crystal & symmetry & theory & volume [Å³/atom] \\
\hline
SrMnZnP & P4/nmm & r²SCAN+rVV10 & 21.8 \\
Ni6SnSi & P4/mmm & r2SCAN & 11.5 \\
Ga5SbAs2Se3 & Pmm2 & HSE06 & 25.4 \\
BaZn5 & P6/mmm & r2SCAN & 19.7 \\